First-principles data

monoclinic Hg₃TeS₂(010) surface (Cc)
functional: the study of adsorption in HSE06 (starting from r²SCAN's structures)
remark: at this coverage
E_ads(H) from HSE06: 0.91 eV

monoclinic Ba₃H₂As₄O₁₄ (C2/c)
functional: DFT (r2SCAN)
net magnetic moment μ: 0.00 μB/atom

orthorhombic LaBO₃(100) surface (Pnma), BO₃ termination above 2 La
functional: DFT (r2SCAN)
position of filled surface states above the valence band edge: 0.42 eV
offset of the empty surface band minimum below the bulk CBM: 0.38 eV
direction-averaged surface stress (tensile positive): 1.0 N/m

monoclinic Co₂PoO₃Cl₂ (P2₁/m)
functional: r²SCAN+U+rVV10
in-plane conduction-band effective mass: 6.7 m_0
me* (DOS): 9.5 m_0
effective density of states for electrons at room temperature: 7.3e+20 cm^-3
ΔE to next CB (same spin): 0.00 eV
hole effective mass: 2.9 m_0
effective mass of holes within the layers: 2.4 m_0

rhombohedral MgI₂ (R3̄m), two-dimensional crystal, 1L
functional: r²SCAN+D3(BJ)
energy of cleavage: 0.19 J m-2

ZnGeO₃ ilmenite
functional: DFT (r2SCAN)
bulk elastic modulus: 189 GPa

hexagonal LaPd₂Cu₃ (P6/mmm)
functional: DFT (r2SCAN)
resistivity × MFP, worst axis: 27.4 ×10⁻¹⁶ Ω m²

triclinic C₉H₈MnO₈ (P1̄)
functional: r²SCAN+rVV10
bulk elastic modulus: 36 GPa